Simulation summary

When Cu3GeSe2S2 in Fmm2 is calculated with r²SCAN, the ε″ (interband, 0.5 eV) is 21, the ε″ (interband, 0.75 eV) is 6.6, the ε″ (interband, 1 eV) is 3.3, the ε″ (interband, 1.25 eV) is 1.5, the ε″ (interband, 1.5 eV) is 1.2 and the ε″ (interband, 2 eV) is 4.7.
We ran r²SCAN on PtAl in C2/m and found that its ε″ (interband, 0.5 eV) is 21, its ε″ (interband, 0.75 eV) is 20, its ε″ (interband, 1 eV) is 15, its ε″ (interband, 1.25 eV) is 13, its ε″ (interband, 1.5 eV) is 16 and its ε″ (interband, 2 eV) is 16.
When La8AuIn2 in C2/m is calculated with r²SCAN, the ε″ (interband, 3 eV) is 9.9 and the ε″ (interband, 5 eV) is 4.8.
We ran r²SCAN on Sc3Pd2Ga7 in Cmmm and found that its ε″ (interband, 0.5 eV) is 48, its ε″ (interband, 0.75 eV) is 47, its ε″ (interband, 1 eV) is 38, its ε″ (interband, 1.25 eV) is 33, its ε″ (interband, 1.5 eV) is 31 and its ε″ (interband, 2 eV) is 21.
We ran r²SCAN on Sc2Pt2In3Al in Cm and found that its ε″ (interband, 3 eV) is 14 and its ε″ (interband, 5 eV) is 9.1.
When YMg9Cu2 in I41/amd is calculated with r²SCAN, the ε″ (interband, 0.5 eV) is 133, the ε″ (interband, 0.75 eV) is 75, the ε″ (interband, 1 eV) is 61, the ε″ (interband, 1.25 eV) is 47, the ε″ (interband, 1.5 eV) is 29 and the ε″ (interband, 2 eV) is 17.
When BaLa2Mg3 in P4/mmm is calculated with r²SCAN, the ε″ (interband, 0.5 eV) is 64, the ε″ (interband, 0.75 eV) is 39, the ε″ (interband, 1 eV) is 31, the ε″ (interband, 1.25 eV) is 25, the ε″ (interband, 1.5 eV) is 21 and the ε″ (interband, 2 eV) is 14.
We ran r2SCAN+U on Sr3Mn2RhO9 in P-3m1 and found that its ε″ (interband, 0.5 eV) is 4.3, its ε″ (interband, 0.75 eV) is 4.5, its ε″ (interband, 1 eV) is 3.9, its ε″ (interband, 1.25 eV) is 2.9, its ε″ (interband, 1.5 eV) is 4.0 and its ε″ (interband, 2 eV) is 7.0.
We ran r²SCAN on SrCaGe4 in Immm and found that its ε″ (interband, 3 eV) is 12 and its ε″ (interband, 5 eV) is 6.9.
When LaPdCuAs2 in I-4m2 is calculated with r²SCAN, the ε″ (interband, 3 eV) is 12 and the ε″ (interband, 5 eV) is 9.0.
We ran r²SCAN on La3Nb2P2N4 in I4/mmm and found that its ε″ (interband, 3 eV) is 12 and its ε″ (interband, 5 eV) is 6.6.
We ran r²SCAN on La2NiGa in P2_1/m and found that its ε″ (interband, 3 eV) is 13 and its ε″ (interband, 5 eV) is 6.1.
We ran r²SCAN on CaLa2Cu9 in R-3m and found that its ε″ (interband, 0.5 eV) is 136, its ε″ (interband, 0.75 eV) is 82, its ε″ (interband, 1 eV) is 50, its ε″ (interband, 1.25 eV) is 37, its ε″ (interband, 1.5 eV) is 28 and its ε″ (interband, 2 eV) is 16.
When Li3AgHg in C2/c is calculated with r²SCAN, the ε″ (interband, 0.5 eV) is 64, the ε″ (interband, 0.75 eV) is 44, the ε″ (interband, 1 eV) is 26, the ε″ (interband, 1.25 eV) is 15, the ε″ (interband, 1.5 eV) is 10 and the ε″ (interband, 2 eV) is 8.1.
We ran r²SCAN on Pd3Pt in I4/mmm and found that its ε″ (interband, 0.5 eV) is 102, its ε″ (interband, 0.75 eV) is 60, its ε″ (interband, 1 eV) is 44, its ε″ (interband, 1.25 eV) is 36, its ε″ (interband, 1.5 eV) is 31 and its ε″ (interband, 2 eV) is 18.
We ran r2SCAN+rVV10 on CaIn2Sb2 in R-3m and found that its ε″ (interband, 3 eV) is 22 and its ε″ (interband, 5 eV) is 7.4.
We ran r²SCAN on Y5PS5 in C2/m and found that its ε″ (interband, 0.5 eV) is 1.9, its ε″ (interband, 0.75 eV) is 2.2, its ε″ (interband, 1 eV) is 6.1, its ε″ (interband, 1.25 eV) is 5.0, its ε″ (interband, 1.5 eV) is 2.5 and its ε″ (interband, 2 eV) is 0.82.
We ran r²SCAN on Ti4NbNi4P4 in I4/m and found that its ε″ (interband, 0.5 eV) is 54, its ε″ (interband, 0.75 eV) is 43, its ε″ (interband, 1 eV) is 33, its ε″ (interband, 1.25 eV) is 32, its ε″ (interband, 1.5 eV) is 25 and its ε″ (interband, 2 eV) is 18.
When Hf2ZrSb in Cmcm is calculated with r²SCAN, the ε″ (interband, 0.5 eV) is 29, the ε″ (interband, 0.75 eV) is 24, the ε″ (interband, 1 eV) is 25, the ε″ (interband, 1.25 eV) is 27, the ε″ (interband, 1.5 eV) is 30 and the ε″ (interband, 2 eV) is 23.
When Ba4Cu3Al in Pmm2 is calculated with r²SCAN, the ε″ (interband, 3 eV) is 7.9 and the ε″ (interband, 5 eV) is 3.2.
We ran r²SCAN on YIn in Cmcm and found that its ε″ (interband, 0.5 eV) is 34, its ε″ (interband, 0.75 eV) is 24, its ε″ (interband, 1 eV) is 21, its ε″ (interband, 1.25 eV) is 23, its ε″ (interband, 1.5 eV) is 18 and its ε″ (interband, 2 eV) is 11.
When LaIrSn in P-62m is calculated with r²SCAN, the ε″ (interband, 3 eV) is 17 and the ε″ (interband, 5 eV) is 12.
We ran r²SCAN on Sc2Mg3Ag4 in P-3m1 and found that its ε″ (interband, 3 eV) is 11 and its ε″ (interband, 5 eV) is 7.3.
We ran r²SCAN on Ba2Pt2Ge in C2/c and found that its ε″ (interband, 0.5 eV) is 41, its ε″ (interband, 0.75 eV) is 28, its ε″ (interband, 1 eV) is 23, its ε″ (interband, 1.25 eV) is 27, its ε″ (interband, 1.5 eV) is 22 and its ε″ (interband, 2 eV) is 14.